Calculated properties

a Ni(111) coating on Sr-terminated SrSnO₃(010) was studied in r2SCAN+rVV10 (remark: this method failed a lab check: a work of adhesion's change between two substrates), where its W_sep equals 1.24 J/m2, its metal–substrate work of adhesion W_a (not exceeding 2σ_metal) equals 1.24 J/m2 and its Young's contact angle equals 120 deg.
BeSe(110) with a CuGaS₂(110) overlayer was studied in r2SCAN+rVV10, where its W_sep equals 1.40 J/m2, its minimum distance across the interface d_min equals 2.06 angstrom and its dipole-induced potential shift at the interface equals 0.0281 eV.
Within r2SCAN+rVV10, monoclinic HfZrO₄(001) [ferroelectric hafnia (100)] with a SrIn₂P₂(0001) overlayer is found to have a W_sep of 1.01 J/m2, a minimum distance across the interface d_min of 2.19 angstrom and a dipole-induced potential shift at the interface of -0.31 eV.
Within r2SCAN+rVV10, YMg(110) with a TaN(101̄1) (P6̄2m) overlayer is found to have a W_sep of 3.03 J/m2, a minimum distance across the interface d_min of 2.17 angstrom and a contact potential difference of 0.39 eV.